With r²SCAN, we obtain for Bi1 Ir1 O6 Sr2 [P2_1/c] an O 2p orbital occupancy per atom of 5.1 and a band center ε_2p − EF of occupied O states of -3.69 eV.
With r²SCAN, we obtain for Sc2C [Fd-3m] a Poisson's ratio (Voigt–Reuss–Hill average) of 0.238, an aggregate compressional wave velocity VP of 7.197 km s⁻¹, a transverse elastic wave velocity in the polycrystal of 4.222 km s⁻¹ and an elastic Debye temperature θD of 534.2 K.
Calculations on a two-dimensional structure of Hf3 Pt1 Se8 [C2/m] (layer count 1) with r2SCAN+D3(BJ)-ATM yield a formation energy per atom of -1.17 eV/atom.
With r²SCAN, we obtain for FeRh6Ga [C2/m] a modulus of elasticity in shear of 106 GPa, a Young's modulus (Y) of 279 GPa, a ν of 0.31, a density of 11.3 g cm⁻³, a bulk modulus B of 242 GPa and a universal anisotropy index (5G_V/GR + KV/KR − 6) of 0.65.
Calculations on Ce1 Cs4 La3 S8 [R-3m] with r2SCAN+rVV10 yield an E_hull of 2 meV atom⁻¹, a cohesive energy of 4.97 eV/atom and a density of 4.35 g cm⁻³.
Calculations on Al2 B1 Ir6 [Fm-3m] with TM yield a calculated energy band gap of 0.00 eV.
Calculations on wurtzite GaP [P63mc] (at 4 GPa) with HSE06 yield an electron effective mass m* of 0.31 m0. In the lab, GaP (F-43m) shows an electron mass of 0.25 m_e (n-type, cyclotron mass, B along [100], pulsed-field cyclotron resonance).
With r2SCAN+rVV10, we obtain for Na2PaCl6 [P42/mnm] an E_hull of 0.0 meV atom⁻¹, a cohesive energy of 4.12 eV/atom, a density of 3.22 g cm⁻³ and a formation energy with SOC of -2.230 eV/atom.
Calculations on the H interstitial in Ga1 Mg3 N1 [Pm-3m] with r²SCAN yield a single-atom hydrogen binding energy in the host of -0.11 eV, a relaxation volume Ω_rel of an interstitial hydrogen atom of 0.8 Å³ and a total magnetic moment of the cell with one extra H atom relative to the pristine cell of 0.00 μB.
Calculations on Tl2Pt2O7 pyrochlore (T = 300 K) with r²SCAN yield a phonon frequency below which 50% of the heat is carried for a grain size of 100 nm of 78 cm-1 and a phonon frequency below which 90% of the heat is carried for a grain size of 100 nm of 296 cm-1.
With r²SCAN, we obtain for Co1 Rh1 V6 [Pm-3] a modulus of elasticity in shear of 115 GPa, a Young's modulus (Y) of 294 GPa, a ν of 0.28, a density of 7.55 g cm⁻³, a bulk modulus B of 222 GPa and a universal anisotropy index (5G_V/GR + KV/KR − 6) of 0.30.
Calculations on Ag on the In site in Ag2 Al1 In1 O4 [P-3m1] with HSE06 yield a (0/+1) defect level above the top of the valence band of 0.17 eV, a (0/+1) defect level below the bottom of the conduction band of 1.88 eV, a (-1/0) defect level above the top of the valence band of 1.29 eV and a (-1/0) defect level below the bottom of the conduction band of 0.76 eV.
Calculations on Bi4 Th3 [I-43d] (T = 300 K) with r2SCAN+rVV10 yield a phonon frequency below which 50% of the heat is carried for a grain size of 100 nm of 48 cm-1 and a phonon frequency below which 90% of the heat is carried for a grain size of 100 nm of 96 cm-1.
Calculations on substitutional Mo (14-fold site) in A15 chromium (substitution level 1/32) with HSE06 yield an electronic DOS in a window of about ±0.4 eV centered on the Fermi energy of 0.401 states/eV per atom.
With r²SCAN, we obtain for C1 Sc1 Se1 Zr1 [P-6m2] a band center ε_4p − EF of occupied Se states of -4.17 eV.
With r2SCAN+rVV10, we obtain for Im-3m Cr(100) on I-4 Ni3P(110) a work of separation per unit area of 3.61 J/m^2, a shortest interfacial contact distance of 2.37 Å and a CPD of -1.07 eV.